First-principles data

When ordered Hg$_{0.5}$Zn$_{0.5}$S$_{0.5}$Se$_{0.5}$ in P3m1, #156 is calculated with AM05, the calculated minimum direct band gap is 0.294 eV.